Cd2ZnSeSTe in Cm by mBEEF (remark: doubtful: it includes the strain energy of another functional's geometry) => formation energy from the elements -0.59 eV per atom
Ba2MgF6 in P-3m1 by r²SCAN => wavenumber of the lowest-lying optical phonon at the Brillouin zone centre (negative if imaginary) 36.80 cm⁻¹, orientationally averaged electronic relative permittivity ε_r,∞ 2.455, directionally averaged long-wavelength refractive index 1.567, linear birefringence (e-ray index minus o-ray index) 0.005
non-crystalline Y40O60 (at.%), Al in an interstitial position by HSE06 (remark: this method failed its lab check; a learned potential made the glass) => σ of ε(+3/+2) − E_VBM over sites 0.04 eV, σ of ε(+2/+1) − E_VBM over sites 0.44 eV, σ of ε(+3/+1) − E_VBM over sites 0.21 eV
C3H9IN6O in P-1 by r²SCAN+rVV10 => electron DOS effective mass 6.6 m₀, N_C (300 K) 4.2e+20 per cm³, energy separation to the next conduction band 0.11 eV, hole mass 32 m₀, density-of-states mass m_d* for holes 16 m₀, effective DOS N_v (T = 300 K) 1.6e+21 per cm³